| formula | space group | functional | remark | result |
|---|---|---|---|---|
| Sn2SiGe3 | P3m1 | DFT-PBE | - | unit-cell volume (Z = 2) 325.8 Å³ |
| LiRaCl3 | P4/mbm | r2SCAN+rVV10 | - | unit-cell volume (Z = 2) 235.2 Å³; volume per atom 23.52 Å³ |
| CaYInTe3 | P3m1 | DFT-r2SCAN | - | unit-cell volume 205.3 Å³; number of atoms in the cell 6 |
| Ta5Co11 | P4mm | MACE-MPA-0 (machine-learned potential) | - | unit-cell volume 204.3 Å³; number of atoms in the cell 16 |
| ScZr2Au3Al3 | Amm2 | DFT-r2SCAN | - | unit-cell volume (18 atoms) 332.9 Å³; volume per atom 18.49 Å³ |
| CaZn2PSb | Pmmm | PET-OMAD-S (machine-learned potential) | - | unit-cell volume 110.6 Å³; number of formula units Z 1 |
| CdCl2 | R-3m | r2SCAN+D3(BJ) | - | unit-cell volume (hexagonal axes) 222.6 Å³; number of formula units Z 3; volume per atom 24.73 Å³ |
| MnInO(AsO4) | P-1 | r2SCAN+U+rVV10 | - | unit-cell volume (32 atoms) 403.2 Å³ |
| Hf3Ag2In3 | Immm | DFT-r2SCAN | - | unit-cell volume (16 atoms) 323.7 Å³; volume per atom 20.23 Å³ |
| YCu3Cr4O12 | Im-3 | r2SCAN+U | - | unit-cell volume (Z = 2) 382.8 Å³ |
| bcc titanium | - | DFT-r2SCAN | - | unit-cell volume (2 atoms) 34.39 Å³ |
| HfFeGe | P4/nmm | DFT-PBEsol | - | unit-cell volume (6 atoms) 91.58 Å³ |
| Cr2S | Fm-3m | DFT-r2SCAN | - | unit-cell volume 190.4 Å³; number of formula units Z 4 |
| Ag3CuIn2 | Pm | SevenNet-0 (machine-learned potential) | - | unit-cell volume (6 atoms) 111.1 Å³; volume per atom 18.52 Å³ |
| Y2Pd5Ag | I4/mmm | DFT-r2SCAN | - | unit-cell volume (16 atoms) 279.0 Å³ |
| BaLaFeO4 | I4mm | r2SCAN+U | - | unit-cell volume 202.4 Å³; number of formula units Z 2 |
| Zr6FeP2 | P-62m | DFT-r2SCAN | - | unit-cell volume 168.7 Å³; number of formula units Z 1 |
| CaYAu2Sn2 | P-3m1 | SOGGA | - | unit-cell volume (Z = 1) 137.7 Å³ |
| Co5SbAs | Fd-3m | DFT-PBE | - | unit-cell volume 1493 Å³; number of formula units Z 16; volume per atom 13.33 Å³ |
| CaZr2I4Cl2 | P-3m1 | r2SCAN+rVV10 | - | unit-cell volume (Z = 1) 267.5 Å³ |
| Cd4HgO5 | C2/m | r2SCAN+D3(BJ) | - | unit-cell volume 262.7 Å³; number of formula units Z 2; volume per atom 13.13 Å³ |
| NbWTe4 | P-6m2 | optB88-vdW | - | unit-cell volume 163.3 Å³; number of atoms in the cell 6 |
| Mg4ZnS4Te | Imm2 | r2SCANh | - | unit-cell volume 477.2 Å³; number of formula units Z 2; volume per atom 23.86 Å³ |
| Zn2GeSe4 | I-4 | DFT-HSE06 | - | unit-cell volume (Z = 2) 338.8 Å³ |
| AgCdGaTe3 | Cc | r2SCAN+rVV10 | - | unit-cell volume (24 atoms) 760.3 Å³; volume per atom 31.68 Å³ |
| Ti4MoIr3 | I4/mmm | DFT-PBEsol | - | unit-cell volume (Z = 2) 234.3 Å³; volume per atom 14.64 Å³ |
| AgCoOS | R3m | MACE-MPA-0 (machine-learned potential) | - | unit-cell volume (hexagonal axes) 161.4 Å³; number of atoms in the cell 12 |
| K2Mo3O10 | C2/c | RPBE | it relaxed far from the starting structure | unit-cell volume (60 atoms) 1174 Å³; volume per atom 19.56 Å³ |
| MnInCd | Pmmm | DFT-HSE06 | - | unit-cell volume (6 atoms) 142.8 Å³ |
| Pa3Ir | Pnma | DFT-r2SCAN | - | unit-cell volume (16 atoms) 377.3 Å³ |
| NbN | I41md | rev-vdW-DF2 | - | unit-cell volume (Z = 4) 88.03 Å³ |
| Y3SnN | Pm-3m | DFT-r2SCAN | - | unit-cell volume 110.0 Å³; number of formula units Z 1; volume per atom 22.00 Å³ |